Calculated properties

crystal; symmetry; theory; result
Ba4Ag3Ga; Pmm2; r2SCAN; "interband contribution to ε2 at 0.5 eV 56; interband contribution to ε2 at 0.75 eV 37; interband contribution to ε2 at 1 eV 26; interband contribution to ε2 at 1.25 eV 20; interband contribution to ε2 at 1.5 eV 16; interband contribution to ε2 at 2 eV 8.2"
tetragonal LaPd₂In₂; I4/mmm; r2SCAN; "interband contribution to ε2 at 3 eV 9.1; interband contribution to ε2 at 5 eV 5.5"